SrSnTeO6 (P312) | DFT (r2SCAN) | conventional cell volume (Z = 1) 131.5 Å³
scandium niobate (P-4m2) | SevenNet-0 (machine-learned potential) | conventional cell volume 64.42 Å³ | number of formula units Z 1
CsBaP (F-43m) | PET-OMAD-S (machine-learned potential) | cell volume V (12 atoms) 479.7 Å³ | volume per atom 39.98 Å³
cubic sodium antimonide | DFT (PBEsol) | unit cell volume 413.0 Å³ | number of atoms in the cell 16
MoNiRh2 (Pmmn) | DFT (r2SCAN) | unit cell volume 106.2 Å³ | number of atoms in the cell 8 | volume per atom 13.28 Å³
PtAlF6 (C2/m) | vdW-DF3-opt2 | unit cell volume (16 atoms) 199.2 Å³
LaYRhNi (Amm2) | DFT (r2SCAN) | unit-cell volume 174.7 Å³ | number of formula units Z 2 | volume per atom 21.84 Å³
CsMnAs (P4/nmm) | r2SCAN+rVV10 | unit-cell volume (Z = 2) 169.1 Å³ | volume per atom 28.19 Å³
CsRbPtI6 (F-43m) | BLYP | unit cell volume (36 atoms) 1612 Å³ | volume per atom 44.79 Å³
In2AlBAs4 (I-4) | hybrid DFT (HSE06) | unit-cell volume 359.7 Å³ | number of formula units Z 2 | volume per atom 22.48 Å³
YMg4Cu (Cmmm) | DFT (r2SCAN) | conventional cell volume (48 atoms) 1054 Å³ | volume per atom 21.95 Å³
Ge7Si5 (P3m1) | PET-OMAD-S (machine-learned potential) | unit cell volume 257.7 Å³ | number of formula units Z 1
CaZnF4 (Cmmm) | DFT (PBEsol) | unit cell volume 162.1 Å³ | number of atoms in the cell 12
Cs3RhH6 (Fm-3m) | hybrid DFT (HSE06) | unit cell volume (Z = 4) 760.7 Å³
rutile rhodium dioxide | MACE-MPA-0 (machine-learned potential) | conventional cell volume 65.55 Å³ | number of atoms in the cell 6
Ba8PdPtP2 (C2/m) | hybrid DFT (HSE06) | unit cell volume 1181 Å³ | number of atoms in the cell 24
C2GeSi7 (R3m) | SevenNet-0 (machine-learned potential) | unit-cell volume (hexagonal axes, 30 atoms) 472.0 Å³
lithium pyrosilicate (P-421m) | DFT (r2SCAN) | unit cell volume (Z = 2) 286.5 Å³
K2AgCuF6 (P21/m) | DFT (r2SCAN) | cell volume V 291.8 Å³ | number of atoms in the cell 20 | volume per atom 14.59 Å³
YInW2N6 (P21/m) | r2SCAN+rVV10 | volume of the conventional unit cell 539.2 Å³ | number of atoms in the cell 40
wurtzite magnesium oxide (P63mc) | DFT (PBE) | volume of the unit cell (Z = 2) 48.78 Å³
SrCa2Cu2 (Cmc21) | DFT (r2SCAN) | volume of the conventional unit cell (20 atoms) 596.2 Å³
SrAg2Se2 (I41/amd) | DFT (r2SCAN) | volume of the unit cell 530.0 Å³ | number of formula units Z 4
Zr2GeAsTe2 (P-4m2) | r2SCAN+rVV10+SOC | unit-cell volume (Z = 1) 131.9 Å³
Zr4AuIn3 (P4/mmm) | DFT (r2SCAN) | unit-cell volume 170.5 Å³ | number of atoms in the cell 8
GeIn2S2Te2 (I-4m2) | DFT (PBE) | volume of the unit cell (Z = 2) 373.8 Å³ | volume per atom 26.70 Å³
Lu2TaN3O (Immm) | hybrid DFT (HSE06) | unit-cell volume 184.4 Å³ | number of formula units Z 2
B6Bi (R-3m) | optB88-vdW | volume of the conventional unit cell (hexagonal axes, 42 atoms) 459.7 Å³
Zr8Co2NiPd (P422) | EAM (force field) | unit-cell volume 226.8 Å³ | number of atoms in the cell 12
C11H9Cl2NO2 (P-1) | r2SCAN+rVV10 | conventional cell volume (50 atoms) 532.5 Å³ | volume per atom 10.65 Å³
Zn(IO3)(NO3) (P3) | r2SCAN+rVV10 | cell volume V 114.4 Å³ | number of formula units Z 1
Ag2HgSnS4 (I-42m) | r2SCAN+rVV10 | volume of the conventional unit cell (Z = 2) 389.0 Å³